Computed values

Formula	Space group	Functional	Result
Nb2Te4O13	P-1	r²SCAN	elastic modulus c24 -12.5 GPa; elastic modulus c25 1.6 GPa; elastic modulus c26 7.0 GPa; elastic modulus c34 -3.1 GPa; elastic modulus c35 7.1 GPa; elastic modulus c36 -0.2 GPa
Zn(H2PO4)2·2H2O	P21/c	r2SCAN+rVV10	elastic modulus c11 80.7 GPa; elastic modulus c12 44.5 GPa; elastic modulus c13 31.7 GPa; elastic modulus c22 105 GPa; elastic modulus c23 49.9 GPa; elastic modulus c33 94.0 GPa